Simulation summary

[r2SCAN+rVV10] P63/mmc MoS2(0001) on Imm2 SrSi6N8(010): separation work = 0.305 J/m², smallest cross-interface atomic separation = 3.10 Å, interface dipole = 0.0530 eV
[r2SCAN+rVV10] cubic LuMg (110)/monoclinic MoO₂ (101̄) interface: separation work = 3.34 J/m², smallest cross-interface atomic separation = 1.96 Å, contact potential = -0.909 eV
[r2SCAN+rVV10] hexagonal AlB₂ (0001)/face-centered cubic Pb (111) interface: separation work = 1.59 J/m², smallest cross-interface atomic separation = 2.57 Å, contact potential = 2.40 eV
[r2SCAN+rVV10] orthorhombic Y₃GaO₆ (110)/tetragonal GeO₂ (100) interface: separation work = 1.33 J/m², smallest cross-interface atomic separation = 1.88 Å, interface dipole = -2.95 eV
[r2SCAN+rVV10] cubic FeNi₃ (110)/B1 MgO (100) interface (remark: this method failed a lab check: work of separation): separation work = 1.02 J/m²
[r2SCAN+rVV10] trigonal MgCl₂ (0001)/rhombohedral InGaZnO₄ (112̄0) interface: separation work = 0.252 J/m², smallest cross-interface atomic separation = 3.01 Å, interface dipole = -0.188 eV
[r2SCAN+rVV10] cubic ScPt₃ (110)/3R-CuCrO₂ (011̄2) interface (remark: this method failed a lab check: work of separation): separation work = 1.91 J/m²
[r2SCAN+rVV10] Ag (001)–SnO2-terminated BaSnO₃ (001) interface (remark: this method failed a lab check: a work of adhesion's change between two substrates): ideal work of separation (W_sep) = 1.23 J/m², work of adhesion Wad (at most 2γ_metal) = 1.23 J/m², Young–Dupré contact angle = 93 degrees
[r2SCAN+rVV10] Pt₃Sn (111)–HfSiO₄ (100) interface (remark: this method failed a lab check: a work of adhesion's change between two substrates): ideal work of separation (W_sep) = 0.780 J/m², work of adhesion Wad (at most 2γ_metal) = 0.777 J/m², Young–Dupré contact angle = 123 degrees
[r2SCAN+rVV10] cubic TiIr₃ (100)/cubic GaSb (100) interface (remark: this method failed a lab check: work of separation): separation work = 3.42 J/m²
[r2SCAN+rVV10] Pm-3m TiIr3(100) on P42/nmc HfO2(001) (remark: this method failed a lab check: work of separation): separation work = 2.62 J/m²
[r2SCAN+rVV10] cubic FeNi₃ (110)/cubic HfO₂ (110) interface (remark: this method failed a lab check: work of separation): separation work = 2.68 J/m²
[r2SCAN+rVV10] trigonal MgBr₂ (0001)/tetragonal SnO₂ (100) interface: separation work = 0.234 J/m², smallest cross-interface atomic separation = 3.19 Å, interface dipole = -0.301 eV
[r2SCAN+rVV10] cubic MgAg (110)/hexagonal MoSe₂ (0001) interface (remark: this method failed a lab check: work of separation): separation work = 0.67 J/m²
[r2SCAN+rVV10] P-6m2 NbN(10-10) on Pnma FeB(001), fit 2: separation work = 2.55 J/m², smallest cross-interface atomic separation = 1.44 Å, contact potential = 0.775 eV
[r2SCAN+rVV10] cubic MgPd (110)/CrVO4-type InVO₄ (001) interface (remark: this method failed a lab check: work of separation): separation work = 1.88 J/m²
[r2SCAN+rVV10] I4/mmm In(110) on P4/nmm TaMoN(001): separation work = 1.26 J/m², smallest cross-interface atomic separation = 2.97 Å, contact potential = 1.49 eV
[r2SCAN+rVV10] rhombohedral Sb₂Te₂Se (0001)/orthorhombic NaAlF₄ (010) interface: separation work = 0.216 J/m², smallest cross-interface atomic separation = 3.28 Å, interface dipole = 0.322 eV
[r2SCAN+rVV10] Pmn21 Ag3PS4(010) on P-3m1 Ag2BaS2(0001): separation work = 0.60 J/m², smallest cross-interface atomic separation = 2.49 Å, interface dipole = 0.60 eV
[r2SCAN+rVV10] F-43m ScNiBi(110) on I41/a NbO2(100): separation work = 1.33 J/m², smallest cross-interface atomic separation = 2.00 Å, interface dipole = 0.14 eV
[r2SCAN+rVV10] Pm-3n Cr3Si(100) on Pnma Sr3GeO(010) (remark: this method failed a lab check: work of separation): separation work = 1.72 J/m²
[r2SCAN+rVV10] orthorhombic BaI₂ (100)/monoclinic BiVO₄ (010) interface: separation work = 0.370 J/m², smallest cross-interface atomic separation = 2.94 Å, interface dipole = 0.287 eV
[r2SCAN+rVV10] cubic ScSb (100)/pyrite-type PdAs₂ (100) interface: separation work = 1.28 J/m², smallest cross-interface atomic separation = 2.71 Å, contact potential = -0.895 eV
[r2SCAN+rVV10] α-BaCu₂Se₂ (101)/hexagonal CaIn₂P₂ (0001) interface, coincidence cell 2: separation work = 1.39 J/m², smallest cross-interface atomic separation = 2.54 Å